Simulation summary

Calculations on the (100) surface of BaAgTeF [P4/nmm] (ending in BaAgTeF over BaAgTeF, from the bulk band edges) with r2SCAN+rVV10 yield a surface IP of 3.9 eV.
Calculations on the GaAl4N2As3 (11-20) surface [R3m, no. 160] (5.5 Å film) with DFT (PBEsol) (remark: doubtful: the cells may differ in a second way, such as a distortion that only some of them made, so their differences needn't come from the stated change) yield a surface IP of 5.1 eV.
Calculations on the LaCuZr2N4 (100) surface [Cmcm, no. 63] (LaCuZr2N4 termination above LaCuZr2N4, from the bulk band edges) with DFT (r2SCAN) yield a surface IP of 3.3 eV.
Calculations on the Ag2MgSiS4 (112) surface [I-4, no. 82] (S termination above Ag2MgSi, from the bulk band edges) with DFT (r2SCAN) yield a surface IP of 7.0 eV.